Calculated properties

Crystal; Symmetry; Method; Largest linear electro-optic coefficient [pm/V]; Maximum n³r [pm/V]; Maximum electro-optic figure of merit n³r/ε (ε along the field) [pm/V]
SnCdTl2Te4; I-42m; r2SCAN and r2SCAN+rVV10; 4.95; 202; 8.21